Mg2ZnO3 (space group I4/mmm) / DFT-PBEsol / conventional cell volume 113.8 Å³ / number of atoms in the cell 12 / volume per atom 9.482 Å³
GeHSe (space group Immm) / r²SCAN+rVV10 / conventional cell volume (12 atoms) 252.7 Å³ / volume per atom 21.06 Å³
Co3NbTi4 (space group Pmmm, #47) / DFT-r2SCAN / conventional cell volume (Z = 1) 114.0 Å³
Ba4TeSe3 (space group R-3m, #166) / DFT (LDA) / conventional cell volume (hexagonal axes) 855.5 Å³ / number of formula units Z 3 / volume per atom 35.65 Å³
MoNbSSe3 (space group Pmm2, #25) / r²SCAN+rVV10 / conventional cell volume (12 atoms) 249.4 Å³
Fe2ErB2C (space group I4/mmm, #139) / DFT-r2SCAN / conventional cell volume (Z = 2) 133.1 Å³
MoN (space group P63mc) / DFT-PBE / conventional cell volume (Z = 2) 47.43 Å³
Mg7Ba2 (space group R-3m, #166) / r²SCAN+rVV10 / conventional cell volume (hexagonal axes, Z = 6) 1654 Å³ / volume per atom 30.63 Å³
YLaAsSb (space group R3m, #160) / DFT-HSE06 / conventional cell volume (hexagonal axes) 354.0 Å³ / number of formula units Z 3 / volume per atom 29.50 Å³
Be2LiKF6 (space group P1, #1) / r²SCAN+rVV10 / conventional cell volume (10 atoms) 121.6 Å³ / volume per atom 12.16 Å³
lithium trivanadate (LiV3O8) (space group P21/m, #11) / rev-vdW-DF2 / conventional cell volume 271.0 Å³ / number of atoms in the cell 24
Ca2Na3SbO6 (space group Fddd, #70) / DFT-r2SCAN / conventional cell volume (Z = 8) 1230 Å³
Al6NiPt3 (space group P3m1, #156) / PET-OMat-S (machine-learned potential) / conventional cell volume (Z = 1) 157.1 Å³
Sr5Al6 (space group C2/m) / DFT-r2SCAN / conventional cell volume (22 atoms) 714.6 Å³
WSO6 (space group Cmmm) / MACE-MPA-0 (machine-learned potential) / conventional cell volume (Z = 6) 599.3 Å³
Ni5Co2Fe5 (space group C2/m, #12) / MEAM (force field) / conventional cell volume (24 atoms) 274.6 Å³ / volume per atom 11.44 Å³